Calculated properties

DFT-r2SCAN run on Zr3O3N2 (Cmc21), interstitial He finished: E_bind (single He interstitial) = -0.30 eV, partial atomic volume of a single added He atom = 0.8 Å3, ΔM_tot of the cell on adding one He atom = 0.00 μB